r2SCAN+U gives PtVO4 (platinum vanadium oxide) (I41md, #109) an enthalpy of formation of -1.63 eV atom⁻¹.
DFT-r2SCAN predicts that Sc3AgS (scandium silver sulfide) (Pnma, #62) has a density of states at the Fermi level of 0.58 per eV per atom.
r2SCAN+rVV10 gives lead (110)/yttrium oxide (110) (remark: this method failed a lab check: work of separation) a work of separation of 0.65 J m⁻².
r2SCAN+rVV10 gives P6/mmm YGa2(11-20) on P-3m1 SrZn2P2(0001) a shortest distance across the interface of 2.47 angstrom and an interface dipole of -0.19 eV.
DFT-r2SCAN gives a (10-12)-oriented surface of UCo4B (uranium cobalt boride) (P6/mmm, #191) (terminated by Co over CoB) a m_loc of the uppermost Co sites of 0.81 μ_B.
DFT-r2SCAN predicts that YCu2GaSi (yttrium copper gallium silicide) (I4mm, #107) has a real part of the dielectric constant at a wavelength of 633 nm of -0.17 and an imaginary part of the relative permittivity at 633 nm of 14.
r2SCAN+rVV10 predicts that LuSBr (Pmmn, #59) has an enthalpy of formation of -2.23 eV atom⁻¹.
r2SCAN+rVV10 shifted to the HSE06 gap gives Ag3TaTe2Se2 (Cmm2, #35) a n(0) of 2.60, an electronic dielectric constant of 6.75, a refractive index at 589 nm of 2.91, a birefringence in the long-wavelength limit of 0.066, an optical anisotropy Δn (589 nm) of 0.148 and a direct optical absorption onset E_onset at 1 μm⁻¹ of 2.51 eV.
r2SCAN with HSE06 band edges predicts that V_As in BeZnSn2As4 (beryllium zinc tin arsenide) (I-4, #82) has a N_unpaired (q = +1) of 0.00, a N_unpaired (q = 0) of 1 and a N_unpaired (q = -1) of 0.00.
DFT-r2SCAN predicts that a V_Al-Mg_Al pair in rhombohedral LaAlO3 (remark: a level of Mg_Al–v_Al may be missing) has a ΔE relative to the closest pair (lowest found, q = -4, d = 5.36 Å) of -0.26 eV and a ΔE relative to the closest pair (lowest found, q = -4, d = 5.37 Å) of -0.27 eV.
r2SCAN+U gives NaNiZr2F11 (sodium nickel zirconium fluoride) (C2/m, #12) a 3d-projected electron count per Ni site in the occupied bands of 8.1, an occupied Ni 3d band centre relative to the VBM of -1.29 eV, a 4d-projected electron count per Zr site in the occupied bands of 1.5, an occupied Zr 4d band centre relative to the VBM of -3.81 eV, a 2p-projected electron count per F site in the occupied bands of 5.6 and an occupied F 2p band centre relative to the VBM of -2.65 eV.
DFT-r2SCAN gives TiCr2CN2 (P3m1) a frequency of the lowest Γ-point optical mode (negative values denote imaginary frequencies) of 205.9 cm⁻¹.